{"formula": "CdLu3O", "sg": "Pm-3m, no. 221", "case": "spin-orbit: if heavy", "xc": "Ziman's formula (on r2SCAN's electron-phonon coupling, with PBEsol's spin-orbit correction)", "phonon-limited TCR at 300 K (r2SCAN, including any SOC correction) [% per K]": 0.371}